cubic SrCaPtZn [F-43m, #216] was studied in PET-MAD-S 1.6 (machine-learned potential), where its polycrystalline longitudinal sound velocity equals 3.421 km s⁻¹, its transverse sound velocity vt of the polycrystalline aggregate equals 1.798 km s⁻¹ and its Debye temperature (elastic) equals 206.7 K. cubic HfPtCuZn [F-43m, #216] was studied in PET-OMAD-S (machine-learned potential), where its polycrystalline longitudinal sound velocity equals 3.702 km s⁻¹, its transverse sound velocity vt of the polycrystalline aggregate equals 1.194 km s⁻¹ and its Debye temperature (elastic) equals 163.4 K. Ga6P3SbAs2 [Cm] was studied in PET-MAD-S 1.6 (machine-learned potential), where its polycrystalline longitudinal sound velocity equals 5.085 km s⁻¹, its transverse sound velocity vt of the polycrystalline aggregate equals 2.989 km s⁻¹ and its Debye temperature (elastic) equals 349.8 K. Within DFT-HSE06, TaNb3B4 [Pm-3m] is found to have a polycrystalline longitudinal sound velocity of 7.389 km s⁻¹, a transverse sound velocity vt of the polycrystalline aggregate of 4.330 km s⁻¹ and a Debye temperature (elastic) of 623.5 K. tetragonal Ta2PdRh3Al2 [I4mm, #107] was studied in DFT-PBEsol, where its polycrystalline longitudinal sound velocity equals 5.686 km s⁻¹, its transverse sound velocity vt of the polycrystalline aggregate equals 3.154 km s⁻¹ and its Debye temperature (elastic) equals 430.3 K. BaSr3Se3Te [Immm] was studied in DFT-PBEsol, where its polycrystalline longitudinal sound velocity equals 3.932 km s⁻¹, its transverse sound velocity vt of the polycrystalline aggregate equals 2.277 km s⁻¹ and its Debye temperature (elastic) equals 234.5 K. Within PET-OMat-S+D3(BJ) (machine-learned potential), cubic CsKBr2 [Fm-3m, #225] is found to have a polycrystalline longitudinal sound velocity of 2.541 km s⁻¹, a transverse sound velocity vt of the polycrystalline aggregate of 1.286 km s⁻¹ and a Debye temperature (elastic) of 130.1 K. cubic calcium magnesium silicide [F-43m, #216] was studied in PET-MAD-S 1.6+D3(BJ) (machine-learned potential), where its polycrystalline longitudinal sound velocity equals 6.769 km s⁻¹, its transverse sound velocity vt of the polycrystalline aggregate equals 3.989 km s⁻¹ and its Debye temperature (elastic) equals 449.8 K. Be2SeS [Cmmm] was studied in WC, where its polycrystalline longitudinal sound velocity equals 6.361 km s⁻¹, its transverse sound velocity vt of the polycrystalline aggregate equals 3.470 km s⁻¹ and its Debye temperature (elastic) equals 454.4 K. Within DFT-PBEsol, cubic BaSrAgBi [F-43m, #216] is found to have a polycrystalline longitudinal sound velocity of 2.954 km s⁻¹, a transverse sound velocity vt of the polycrystalline aggregate of 1.690 km s⁻¹ and a Debye temperature (elastic) of 173.9 K. orthorhombic Sc6HfZr [Pmm2, #25] was studied in DFT-PBEsol, where its polycrystalline longitudinal sound velocity equals 4.965 km s⁻¹, its transverse sound velocity vt of the polycrystalline aggregate equals 2.823 km s⁻¹ and its Debye temperature (elastic) equals 328.8 K. Within DFT-HSE06, cubic cobalt monosilicide [P2_13, #198] (at the lattice parameters of VSi) is found to have a polycrystalline longitudinal sound velocity of 4.578 km s⁻¹, a transverse sound velocity vt of the polycrystalline aggregate of 3.248 km s⁻¹ and a Debye temperature (elastic) of 447.1 K. Experiment gives unstrained CoSi (P213) a Debye temperature of 510 K (calorimetric). monoclinic ZnHgWO4 [Cc, #9] was studied in DFT-PBEsol, where its polycrystalline longitudinal sound velocity equals 3.583 km s⁻¹, its transverse sound velocity vt of the polycrystalline aggregate equals 1.936 km s⁻¹ and its Debye temperature (elastic) equals 262.9 K. Within DFT-PBEsol, monoclinic Cd2HgZnS3Se [Pm, #6] is found to have a polycrystalline longitudinal sound velocity of 3.885 km s⁻¹, a transverse sound velocity vt of the polycrystalline aggregate of 1.816 km s⁻¹ and a Debye temperature (elastic) of 210.6 K. VRuCoAl [P4mm] was studied in DFT-r2SCAN, where its polycrystalline longitudinal sound velocity equals 6.898 km s⁻¹, its transverse sound velocity vt of the polycrystalline aggregate equals 3.906 km s⁻¹ and its Debye temperature (elastic) equals 556.0 K. Within DFT-PBEsol, monoclinic GaAl3N2P2 [Pm, #6] is found to have a polycrystalline longitudinal sound velocity of 7.989 km s⁻¹, a transverse sound velocity vt of the polycrystalline aggregate of 4.415 km s⁻¹ and a Debye temperature (elastic) of 595.6 K. Within MACE-MPA-0 (machine-learned potential), cubic Mg2SnS4 [Fd-3m, #227] is found to have a polycrystalline longitudinal sound velocity of 5.578 km s⁻¹, a transverse sound velocity vt of the polycrystalline aggregate of 2.942 km s⁻¹ and a Debye temperature (elastic) of 351.6 K. Within PET-OMAD-S (machine-learned potential), half-Heusler NaCdAs is found to have a polycrystalline longitudinal sound velocity of 3.831 km s⁻¹, a transverse sound velocity vt of the polycrystalline aggregate of 2.179 km s⁻¹ and a Debye temperature (elastic) of 253.1 K. cubic Sc4P3Bi [Pm-3m, #221] was studied in MACE-MPA-0 (machine-learned potential), where its polycrystalline longitudinal sound velocity equals 5.742 km s⁻¹, its transverse sound velocity vt of the polycrystalline aggregate equals 3.395 km s⁻¹ and its Debye temperature (elastic) equals 406.4 K. monoclinic Sn6Si5Ge [Cm, #8] was studied in DFT-HSE06, where its polycrystalline longitudinal sound velocity equals 5.049 km s⁻¹, its transverse sound velocity vt of the polycrystalline aggregate equals 2.999 km s⁻¹ and its Debye temperature (elastic) equals 328.9 K. cubic NpN2 [Fm-3m, #225] was studied in DFT-HSE06 (remark: doubtful), where its polycrystalline longitudinal sound velocity equals 4.466 km s⁻¹, its transverse sound velocity vt of the polycrystalline aggregate equals 2.087 km s⁻¹ and its Debye temperature (elastic) equals 307.4 K. B2 plutonium monoselenide was studied in SevenNet-0 (machine-learned potential), where its polycrystalline longitudinal sound velocity equals 3.442 km s⁻¹, its transverse sound velocity vt of the polycrystalline aggregate equals 1.623 km s⁻¹ and its Debye temperature (elastic) equals 190.4 K. monoclinic Cu3AuSb8 [C2/m, #12] was studied in DFT-PBEsol, where its polycrystalline longitudinal sound velocity equals 3.686 km s⁻¹, its transverse sound velocity vt of the polycrystalline aggregate equals 1.669 km s⁻¹ and its Debye temperature (elastic) equals 196.1 K.